First-principles data

Formula  Symmetry  Functional  Result
ZrLi$_2$Na$_2$S$_4$  C2/m  DFT-HSE06  unit cell volume 377.7 Å³; number of atoms in the cell 18
ZrHf$_4$CN$_4$  Imm2  DFT-r2SCAN  unit cell volume (Z = 2) 235.9 Å³
CaRh2Zn3  P6/mmm  DFT-r2SCAN  unit cell volume (6 atoms) 101.4 Å³
BiLi$_3$S$_3$  R$\bar{3}$  DFT-r2SCAN  unit cell volume (hexagonal axes, 42 atoms) 858.1 Å³